* BaO(100) covered by Ba3P4(010): r²SCAN+rVV10 interface separation energy 0.504 J m-2, shortest interfacial contact distance 2.53 Å, interface dipole 0.723 eV
* tetragonal BaTiO3(110) covered by AlGaAs2(100) [zincblende (110)]: r²SCAN+rVV10 interface separation energy 1.69 J m-2, shortest interfacial contact distance 1.80 Å, interface dipole 1.75 eV